Computed values

AlGaAg2Ba (No. 44) by r2SCAN meta-GGA => real part ε_1 of the complex permittivity for 633 nm light -9.4, imaginary part of the dielectric function at 633 nm 19
SnRu6Sc5 (No. 65) by r2SCAN meta-GGA => real part ε_1 of the complex permittivity for 633 nm light 6.4, imaginary part of the dielectric function at 633 nm 10
PuF4 (plutonium tetrafluoride) (No. 69) by HSE06 hybrid DFT => calculated E_g 3.91 eV
Mg0.1875Zn0.8125O–Mg0.0625Zn0.9375O heterointerface on a (10−10) GaN substrate by HSE06 + spin-orbit coupling (remark: this method failed a lab check: barrier for holes) => hole barrier from Mg0.1875Zn0.8125O into Mg0.0625Zn0.9375O -0.092 eV